formula  symmetry  method  result
Ba2NiTl2O6  Aea2  PBE+U  volume of the unit cell 741.4 Å³; number of atoms in the cell 44
BiO2  Fm-3m  r2SCAN  unit cell volume (12 atoms) 162.6 Å³
elemental tantalum  Im-3m  PBE  unit cell volume 36.52 Å³; number of atoms in the cell 2
vanadium monohydride  Cccm  r2SCAN  conventional cell volume 66.56 Å³; number of atoms in the cell 8
Co3Pt4Cu5  P3m1  EAM (force field)  volume of the unit cell 153.0 Å³; number of formula units Z 1
CuC2NH2I  P-1  PET-MAD-S 1.6+D3(BJ) (machine-learned potential)  unit cell volume (14 atoms) 204.4 Å³
Sc2AsSe  R-3m  r2SCAN+rVV10  conventional cell volume (hexagonal axes, 12 atoms) 243.6 Å³
TiSnO4  Pnc2  PBE  unit-cell volume (Z = 2) 138.1 Å³
CdHgSeTe  P3m1  PBEsol  volume of the unit cell 126.2 Å³; number of formula units Z 1
RbDy2Ag3Te5  Cmcm  r2SCAN+rVV10  cell volume V 1321 Å³; number of atoms in the cell 44
Mn3P  I-4  r2SCAN  cell volume 417.3 Å³; number of formula units Z 8
LiTlZn2Te4  I-42m  r2SCAN+rVV10  conventional cell volume (16 atoms) 488.8 Å³; volume per atom 30.55 Å³
Cu3Au  P63/mmc  r2SCAN  unit cell volume (Z = 2) 104.2 Å³
Si3As4  P63/m  PBE  volume of the unit cell (Z = 2) 357.9 Å³
Sn2S3Se  P3m1  PET-OMAD-S+D3(BJ) (machine-learned potential)  conventional cell volume 261.2 Å³; number of formula units Z 2
SiGe3C6  Cm  r2SCAN  cell volume V 209.1 Å³; number of formula units Z 2